Simulation summary

ScSe(100)/ThOS(001) interface by r2SCAN+rVV10 with HSE06 band edges (remark: this method failed a lab check: a barrier's change between two metals on one substrate) -> electron barrier -0.41 eV, hole barrier 2.26 eV
tetragonal YSi<sub>2</sub>(001)/LiCl(100) interface by r2SCAN+rVV10 with HSE06 band edges (remark: this method failed a lab check: a barrier's change between two metals on one substrate) -> electron barrier 3.72 eV, hole barrier 4.17 eV
Co<sub>2</sub>FeGa(110)/Sc<sub>2</sub>Te<sub>3</sub>(001) interface by r2SCAN+rVV10 with HSE06 band edges (remark: this method failed a lab check: a barrier's change between two metals on one substrate) -> electron barrier 0.10 eV, hole barrier 0.22 eV
AlN(10-10) contacted by MoNi<sub>4</sub> by r2SCAN with HSE06 band edges (remark: this method failed its lab check) -> electron barrier 3.06 eV, hole barrier 2.55 eV
Nb(110)/Pb-ended PbTiO<sub>3</sub>(100) interface by r2SCAN+rVV10 with HSE06 band edges -> electron barrier 0.65 eV
film of Hf<sub>0.7</sub>Ta<sub>0.3</sub>O<sub>1.84</sub>N<sub>0.2</sub> on GaN by r2SCAN with hybrid band edges (remark: a learned potential made the glass; this method failed a lab check: barrier for electrons) -> electron barrier 1.264 eV
Ru(10-11)/ZnSiN<sub>2</sub>(010) interface by r2SCAN+rVV10 with HSE06 band edges (remark: this method failed a lab check: a barrier's change between two metals on one substrate) -> electron barrier 2.50 eV, hole barrier 2.38 eV
Hf<sub>3</sub>AlN(001)/cubic CdSe(110) interface by r2SCAN+rVV10 with HSE06 band edges (remark: this method failed a lab check: a barrier's change between two metals on one substrate) -> electron barrier -0.13 eV, hole barrier 1.52 eV
YTe on 4H-SiC(000-1) by r2SCAN with HSE06 band edges (remark: this method failed its lab check) -> electron barrier 2.48 eV, hole barrier 0.66 eV
amorphous Ca0.8Si0.2O1.2 on monolayer WSe2 by r2SCAN with hybrid band edges (remark: a learned potential made the glass; this method failed its lab check) -> electron barrier 2.798 eV, hole barrier 1.356 eV
β-W(100)/CaMgC<sub>2</sub>O<sub>6</sub>(10-14) interface by r2SCAN+rVV10 with HSE06 band edges (remark: this method failed a lab check: a barrier's change between two metals on one substrate) -> electron barrier 2.61 eV, hole barrier 4.58 eV
Pnma TiSi(001) on R-3m CsICl2(01-12) by r2SCAN+rVV10 with HSE06 band edges (remark: this method failed a lab check: a barrier's change between two metals on one substrate) -> electron barrier 2.53 eV, hole barrier 0.67 eV
ZnO(10-10) contacted by ScAg by r2SCAN with HSE06 band edges (remark: this method failed its lab check) -> electron barrier -0.19 eV, hole barrier 2.69 eV
Cd<sub>2</sub>SeTe(001) contacted by Lu by r2SCAN with HSE06 band edges (remark: this method failed a lab check: a barrier's change between two contacts on one III–V crystal; this method failed a lab check: a barrier's change between two nitrides or other such compounds on Si or Ge) -> electron barrier -0.185 eV, hole barrier 1.28 eV
3C-SiC(110) contacted by Tl by r2SCAN with HSE06 band edges (remark: this method failed its lab check) -> electron barrier 0.75 eV, hole barrier 1.47 eV
Al(111)/SnO<sub>2</sub>(101) interface by r2SCAN+rVV10 with HSE06 band edges -> electron barrier -0.37 eV
Bi(0001) contact to 1L-HfSe<sub>2</sub> by r2SCAN+rVV10 with HSE06 band edges (remark: this method failed a lab check: a barrier's change between two contacts, against spectra) -> electron barrier 0.191 eV, hole barrier 0.946 eV
TiAl(101) on LiYF4(112) (scheelite structure) by r2SCAN+rVV10 with HSE06 band edges -> electron barrier 3.47 eV
GaAs(100) contacted by VIr<sub>3</sub> by r2SCAN with HSE06 band edges (remark: this method failed its lab check) -> electron barrier 0.67 eV, hole barrier 0.56 eV
ZnTe(110) contacted by Pd by r2SCAN with HSE06 band edges (remark: this method failed a lab check: a barrier's change between two contacts on one III–V crystal; this method failed a lab check: a barrier's change between two nitrides or other such compounds on Si or Ge) -> electron barrier 1.28 eV, hole barrier 0.68 eV
Sn(100)/quartz-type SiO<sub>2</sub>(0001) interface by r2SCAN+rVV10 with HSE06 band edges -> electron barrier 2.01 eV
ZrS(001)/CsS(011) interface by r2SCAN+rVV10 with HSE06 band edges (remark: this method failed a lab check: a barrier's change between two metals on one substrate) -> electron barrier 1.91 eV, hole barrier 0.79 eV
AlN(000-1) contacted by Ta<sub>2</sub>AlC by r2SCAN with HSE06 band edges (remark: this method failed its lab check) -> electron barrier 2.77 eV, hole barrier 2.84 eV
Y on InGaP2(110) by r2SCAN with HSE06 band edges (remark: this method failed a lab check: a barrier's change between two contacts on one III–V crystal; this method failed a lab check: a barrier's change between two nitrides or other such compounds on Si or Ge) -> electron barrier 0.741 eV, hole barrier 0.993 eV
AlGaN<sub>2</sub>(10-10) contacted by NbGa<sub>3</sub> by r2SCAN with HSE06 band edges (remark: this method failed its lab check) -> electron barrier 1.62 eV, hole barrier 2.57 eV
β-MoTe<sub>2</sub>(001)/LuVO<sub>4</sub>(100) interface, lattice match 2 by r2SCAN+rVV10 with HSE06 band edges (remark: this method failed a lab check: a barrier's change between two metals on one substrate) -> electron barrier 0.685 eV, hole barrier 3.74 eV
InP(110) contacted by AuSn by r2SCAN with HSE06 band edges (remark: this method failed its lab check) -> electron barrier 0.46 eV, hole barrier 0.87 eV
NbB on Si(110) by r2SCAN with HSE06 band edges (remark: this method failed its lab check) -> electron barrier 0.50 eV, hole barrier 0.62 eV
Mo<sub>3</sub>B<sub>2</sub>(110)/MgO(100) interface, lattice match 2 by r2SCAN+rVV10 with HSE06 band edges (remark: this method failed a lab check: a barrier's change between two metals on one substrate) -> electron barrier 2.67 eV, hole barrier 4.02 eV
CoSi(110)/YAlO<sub>3</sub>(001) interface by r2SCAN+rVV10 with HSE06 band edges (remark: this method failed a lab check: a barrier's change between two metals on one substrate) -> electron barrier 3.17 eV, hole barrier 4.19 eV
NbS<sub>2</sub> contact to 1L-ZrS<sub>2</sub> by r2SCAN+rVV10 with HSE06 band edges (remark: this method failed a lab check: a barrier's change between two contacts, against spectra) -> electron barrier 1.13 eV, hole barrier 0.855 eV
Ag(111) on WO3(−101) (monoclinic tungsten trioxide structure) by r2SCAN+rVV10 with HSE06 band edges -> electron barrier 0.0482 eV